First-principles data

With r2SCAN+U+rVV10, we obtain for magnesium cobalt bromide (Mg2CoBr6) [P-31m] an E_hull of 3 meV per atom and a density of 4.18 g/cc.

With r²SCAN, we obtain for intermetallic Ta3W [Pm-3n] an unscreened Drude plasma energy of 3.51 eV, a lowest plasmon excitation energy of 22.43 eV, a solar absorptance αs (opaque) of 37 %, a luminous transmittance of a 10 nm thick film of 15 % and an average imaginary part of the interband relative permittivity (800–2500 nm) of 53.